DFT results

Al4Ga3Zn (#44) by r2SCAN meta-GGA => first-neighbor distance r(Zn–Al) 2.59 Å, first-neighbor distance r(Zn–Ga) 2.59 Å, first-neighbor distance r(Ga–Al) 2.65 Å
AgAs3Sn2 (#9), at a temperature of 300 K by r2SCAN+rVV10 (remark: metallic, and in good metals electrons carry most of the heat; the lattice part leaves out scattering by electrons, so may be too high) => lattice thermal conductivity along the a axis 3.3 W/(m·K), lattice contribution to the b-axis thermal conductivity 3.1 W/(m·K), c-axis lattice thermal conductivity 3.3 W/(m·K)
Fe6C3N2 (R-3m) by DFT (PBEsol) => DOS within ~0.4 eV of E_F 0.799 states/eV per atom, polycrystalline shear modulus in the Voigt-Reuss-Hill approximation 75.96 GPa, polycrystalline Young's modulus (Hill) 209.6 GPa, elastic stiffness constant C11 387.6 GPa, elastic stiffness constant C12 287.8 GPa, elastic stiffness constant C13 221.2 GPa
PbFCl-type FLaSe by r2SCAN meta-GGA => D_calc 6.35 g/cc, decomposition energy ΔE_d (compound minus competing phases) 8 meV per atom, cohesive energy 5.78 eV atom⁻¹
Al2O3 (0001) (R-3c) on a SiO2 (101) (P4_12_12) substrate, fit 2 by r2SCAN+rVV10 => shortest film–substrate distance 1.64 Å, dipole potential step across the interface -2.36 eV
Al2SnTe (#122), same cell size and shape as Al2SnSe by WC => harmonic average of the effective mass of holes over crystal directions 0.313 m_e
Hf2InZn3 (#69), neutral Hf_In, calculated in a cell of 36 atoms by r2SCAN meta-GGA => mean outward relaxation of the nearest neighbours around the defect 0.008 Å, largest displacement of a host atom 0.134 Å
AsMg2Pd9 (#123) by r2SCAN meta-GGA => As NQCC (absolute value) 8.28 MHz, highest nuclear quadrupole resonance frequency of arsenic 4.14 MHz